rhombohedral Li2AlMoO4 (lithium aluminum molybdenum oxide) [R-3m] by r²SCAN+U (remark: the magnetic order is undecided) => net magnetic moment 0.04 μB per atom
monoclinic Na2Er2B2TeO10 [P2_1/c] by r2SCAN meta-GGA => field gradient Vzz (Na) -1.03 ×10²¹ V/m², field gradient's asymmetry (Na) 0.30, quadrupole coupling size (Na) 2.59 MHz, highest NQR line (Na) 1.31 MHz, field gradient Vzz (B) 2.68 ×10²¹ V/m², field gradient's asymmetry (B) 0.42
orthorhombic Tb-Mg-Ni compound TbMg2Ni [Cmcm] by r2SCAN meta-GGA => density 5.36 g/cm³, energy above competing phases 16 meV/atom, states at Fermi level 0.59 per eV per atom
tetragonal Ti-Ni-Rh compound TiNi2Rh [P4/mmm] by r2SCAN meta-GGA => volume 12.3 Å³ per atom
monoclinic La-Rh-Ga compound La3RhGa3 [C2/m] by r2SCAN meta-GGA => electrons per atom (filled shells, La 5d) 2.1, band centre from the Fermi level (filled shells, La 5d) -1.77 eV, electrons per atom (filled shells, La 4f) 0.2, band centre from the Fermi level (filled shells, La 4f) -1.24 eV, electrons per atom (filled shells, Rh 4d) 8.3, band centre from the Fermi level (filled shells, Rh 4d) -2.43 eV
tetragonal Zn-Pd-Cu-Sn compound ZnPdCuSn [I-4m2] by HSEsol => calculated band gap 0.00 eV
tetragonal YTiS (yttrium titanium sulfide) [P4/nmm] by MACE-MPA-0 (machine-learned potential) (remark: without LO-TO splitting) => highest zone-center phonon frequency 299 cm⁻¹
hexagonal calcium fluoride (CaF2) [P-62m] by r2SCAN meta-GGA => mean Bader charge (Ca) 1.69 e, mean Bader charge (F) -0.84 e
FeP4 [C2221], at 600 K by r2SCAN meta-GGA => median free path (heat carriers) 29 nm, median speed (heat carriers) 4.5 km/s, median lifetime (heat carriers) 6.5 ps
rhombohedral Al5P2BiSb2 [R3m] by SevenNet-0 (machine-learned potential) (remark: without LO-TO splitting) => highest zone-center phonon frequency 418 cm⁻¹
monoclinic WO(SO4)2 [P2_1/c] by r²SCAN+rVV10 => electron mass (at 9° from c) 9.5 m_e, electron mass (along b) 10 m_e, electron mass (at 9° from the normal to the bc plane) 41 m_e
CsEuMnO3 [Cmcm] by r²SCAN+U => hole mass (along b) 4.5 m_e, hole mass (along c) 4.9 m_e, hole mass (along a) 5.9 m_e
Y3Ir7B2 [R-3m] by r2SCAN meta-GGA => density 14.41 g/cm³, energy above competing phases 32 meV/atom, cohesive energy 7.02 eV/atom, states at Fermi level 0.85 per eV per atom
Cu2Cd0.9Zn0.1GeTe4 [I-42m], random alloy by r²SCAN+rVV10 => mixing energy 0.4 meV/atom, interaction parameter 0.038 eV per shared site, density 6.05 g/cm³, volume above Vegard's law 0.0 %
Sc8RhGa3 [P63mc] by r2SCAN meta-GGA => absorption of a small sphere in water (400 to 700 nm) 17 μm²/μm³, absorption of a small sphere in water (700 to 1350 nm) 4.3 μm²/μm³
AuTa2S6 [C2/m] by r²SCAN+rVV10 => elastic constant (C11) 41.6 GPa, elastic constant (C12) 10.1 GPa, elastic constant (C13) 19.3 GPa, elastic constant (C22) 216 GPa, elastic constant (C23) 35.2 GPa, elastic constant (C33) 174 GPa